Calculations on BaPt2Ga2 (space group No. 70) with DFT (r2SCAN) yield a plasma energy ħω_p of 2.48 eV, an rms electron group velocity at E_F of 4.51 ×10⁵ m/s, a ρ_0λ product of 39.8 ×10⁻¹⁶ Ω m², a minimum plasma energy ħω_p of 1.81 eV, a plasma frequency along the direction where it is highest of 3.03 eV and a figure of merit ρλ along the optimal transport axis of 31.0 ×10⁻¹⁶ Ω m².

Calculations on Sc3Ga4 (space group No. 71) with DFT (r2SCAN) yield a plasma energy ħω_p of 3.67 eV, an rms electron group velocity at E_F of 4.48 ×10⁵ m/s, a ρ_0λ product of 17.3 ×10⁻¹⁶ Ω m², a minimum plasma energy ħω_p of 1.90 eV, a plasma frequency along the direction where it is highest of 5.05 eV and a figure of merit ρλ along the optimal transport axis of 10.0 ×10⁻¹⁶ Ω m².